Calculated properties

According to GGA-PBEsol, Cs$_{2}$ZrBr$_{5}$I (I4mm) has a softest optical mode frequency at q = 0 (negative if unstable) of 20.93 cm^-1.
At the r2SCAN+rVV10 level, NaRuCl5 (C2/c) shows an E$_{hull}$ of 50 meV/atom, an atomization energy per atom of 3.19 eV/atom and a ρ of 3.12 g cm⁻³.
At the r²SCAN level, Sr$_{2}$Co$_{3}$RuGe$_{4}$ (P-4m2) shows a bulk elastic modulus of 76 GPa.
According to SCAN, B2Al2NP3 (C2) (remark: doubtful: it includes the strain energy of another functional's geometry) has a ΔE$_{f}$ of -0.50 eV/atom.
According to r²SCAN, ZrTiFe4 (F-43m) has a modulus of rigidity (G) of 85.7 GPa, an E of 214 GPa, a Poisson's ratio σ of 0.25, a ρ of 7.11 g cm⁻³, a bulk modulus B of 142 GPa and a universal anisotropy of 0.14.
At the r²SCAN level, Na$_{2}$Nb$_{2}$(P$_{2}$O$_{7}$)$_{3}$ (P6$_{3}$/m) shows a m$_{h}$* (ab plane) of 3.6 mₑ and a hole effective mass along c of 24 mₑ.
At the r2SCAN+U level, SrFeIrO6 (P312) shows a slope of E$_{g}$ versus pressure of -5.1 meV/GPa, a theoretical band gap volume deformation potential of 0.48 eV, a theoretical dE_g^dir/d ln V of 0.49 eV, a d(log moment)/d(log volume) of 0.17 and a bulk modulus B of 93.9 GPa.
At the r2SCAN+rVV10 level, K$_{3}$NaIn$_{2}$Br$_{6}$ (C2/m) shows an energy spacing of the two uppermost valence bands of 0.00 eV.